Calculated properties

Calculations on La7Y2 (P-31m) with r2SCAN meta-GGA yield a site moments (Y) of 0.56 μB.
With r2SCAN+rVV10, we obtain for Cs2Gd2Bi2S (I4/mmm) a site moments (Gd) of 7.00 μB, a site moments (Bi) of -0.11 μB and a site moments (S) of -0.05 μB.
Calculations on NaV3Cl8 (R-3m) with r2SCAN+U+rVV10 yield a site moments (V) of 2.28 μB.
Calculations on Ga3Pu(BO3)4 (C2) with r2SCAN+U yield a site moments (Pu) of 4.45 μB.
With r2SCAN+U, we obtain for BaCo2SbF8 (P-1) a site moments (Co) of 2.23 μB.
Calculations on Fe5Ni4 (I4/mmm) with r2SCAN meta-GGA yield a site moments (Ni) of 0.78 μB.
Calculations on NaAgFeF6 (P42nm) with r2SCAN+U yield a site moments (Ag) of -0.56 μB and a site moments (Fe) of 4.02 μB.
Calculations on KSrFeAmO6 (F-43m) with r2SCAN+U yield a site moments (Fe) of 3.79 μB and a site moments (Am) of 3.52 μB.
Calculations on Cs2Cu3CoF10 (P-1) with r2SCAN+U yield a site moments (Co) of -2.61 μB.
Calculations on VWCr2 (P4/mmm) with r2SCAN meta-GGA yield a site moments (V) of -1.05 μB, a site moments (W) of -0.39 μB and a site moments (Cr) of 1.15 μB.
With r2SCAN meta-GGA, we obtain for NbV4Sn (F-43m) a site moments (Nb) of 0.09 μB and a site moments (V) of 0.18 μB.
Calculations on Cu2MnS3 (Fdd2) with r2SCAN meta-GGA yield a site moments (Mn) of 3.64 μB.
Calculations on LiTlRu2O8 (R-3) with r2SCAN meta-GGA yield a site moments (Ru) of 0.39 μB.
With r2SCAN+rVV10, we obtain for AlCrSe3 (Cmc21) a site moments (Cr) of 2.93 μB.
With r2SCAN meta-GGA, we obtain for Ni9InAl2 (P4/mmm) a site moments (Al) of -0.03 μB.
With r2SCAN meta-GGA, we obtain for Ti3NbAl2 (P-3m1) a site moments (Nb) of -0.03 μB.
With r2SCAN meta-GGA, we obtain for Pu2H2TeSe (P-3m1) a site moments (Pu) of 4.35 μB, a site moments (Te) of -0.10 μB and a site moments (Se) of -0.08 μB.
Calculations on TiV6W5 (Immm) with r2SCAN meta-GGA yield a site moments (Ti) of 0.27 μB.
With r2SCAN meta-GGA, we obtain for Ru2WAl (Fm-3m) a site moments (Ru) of 0.23 μB and a site moments (W) of 0.08 μB.
With r2SCAN+U, we obtain for Rb2Ni3InF12 (R-3m) a site moments (Ni) of 1.53 μB.
With r2SCAN+U+rVV10, we obtain for KAgCoBr4 (I-4) a site moments (Co) of 2.62 μB and a site moments (Br) of 0.04 μB.
With r2SCAN meta-GGA, we obtain for CuPdAsO6 (P-31c) a site moments (Cu) of 0.91 μB, a site moments (Pd) of 0.10 μB and a site moments (O) of 0.15 μB.
Calculations on CoNi4Zn5 (P4/mmm) with r2SCAN meta-GGA yield a site moments (Co) of 1.61 μB.
With r2SCAN+U, we obtain for BaFeF6 (I4/mmm) a site moments (Fe) of 3.29 μB.